Crystal & Symmetry & Theory & Field gradient Vzz (Y) [×10²¹ V/m²] & Field gradient's asymmetry (Y) & Field gradient Vzz (Sc) [×10²¹ V/m²] & Field gradient's asymmetry (Sc) & Quadrupole coupling size (Sc) [MHz] & Highest NQR line (Sc) [MHz] \\
\hline
Ge4Ni4Sc2Y & Immm, orthorhombic & DFT (r2SCAN) & 1.48 & 0.34 & -1.28 & 0.59 & 6.79 & 1.40 \\